DFT results

Compound & Symmetry & Theory & Volume per atom [Å³/atom] \\
\hline
ZrTcSb & I4/mmm & DFT (r2SCAN) & 20.5 \\